Formula  Space group  System  Method  Remark  Result
orthorhombic intermetallic Gd2Ir2Be  Immm  -  DFT (r2SCAN)  -  reflectance (450 nm) 46 %; reflectance (550 nm) 47 %; reflectance (633 nm) 46 %; reflectance (650 nm) 46 %
cubic La3AlS (lanthanum aluminum sulfide)  Pm-3m  -  DFT-PBEsol  -  Poisson's ratio (Hill average) 0.289; longitudinal speed of sound in a polycrystal 4.355 km/s; transverse speed of sound in a polycrystal 2.373 km/s; elastic Debye temperature 249.2 K
Ba2As2S5  Pca21  (210) surface, ending in half a plane of As2S10 over AsS, from the bulk band edges  r²SCAN+rVV10  -  surface electron affinity 3.63 eV
tetragonal intermetallic ZrPd5Ga  P4/mmm  uniaxial strain ε = -1% along [001]  r²SCAN+SOC  -  density of states within about 0.2 eV of the Fermi level 0.163 states/eV per atom; energy relative to the unstrained cell 0.481 meV/atom; uniaxial stress, positive in tension -1.225 GPa
CaCo3Ga2  P6/mmm  -  r²SCAN with spin–orbit coupling  -  orbital moments (spins along c, Co) 0.086 μB; orbital moments (spins along a, Co) 0.071 μB
monoclinic CrGaSe3 (chromium gallium selenide)  P2_1/m  2D form, 1 ML  r²SCAN+rVV10  -  hole mass (harmonic mean over directions) 0.478 m_e; largest spin moment on one atom 3.045 μB
monoclinic intermetallic Mg2Zn3Al2  C2/m  -  HSE12  -  density of states within about 0.2 eV of the Fermi level 0.254 states/eV per atom
rhombohedral Sb2S2Te  R3m  Ge substituting for Sb (next to 3 S and 3 Te), substituted fraction x = 1/14  LAK  doubtful: the cells may differ in a second way, such as a distortion that only some of them made, so their differences needn't come from the stated change  calculated widest gap near the Fermi level 0.922 eV; calculated gap between filled and empty levels 0.000 eV
monoclinic HfKS2F  P2_1/m  vacancy on the K sublattice  DD-RSH-CAM  further charges may be stable  transition level above valence band (0/-1) 0.84 eV; transition level below conduction band (0/-1) 2.86 eV
La6IrPt3  P21/c  -  DFT (r2SCAN)  -  states at the Fermi level 0.82 per eV per atom
SrIn2O4  Fd-3m  at 300 K  DFT (r2SCAN)  -  cubic forces at classical thermal displacements percent of harmonic 17; four phonon percent of heat carrying phonons scattering 4; tunnelling percent of conductivity 6
tetragonal intermetallic Zr4MnCu  I422  (310) facet  DFT (r2SCAN)  -  surface energy 1.68 J/m²